First-principles data

orthorhombic Au1 In4 Ir1 Y2 in #38 by r2SCAN -> In 5s orbital occupancy per atom 1.1, centre of gravity of the occupied In 5s states with respect to the Fermi energy -6.12 eV, In 5p orbital occupancy per atom 2.3, centre of gravity of the occupied In 5p states with respect to the Fermi energy -3.07 eV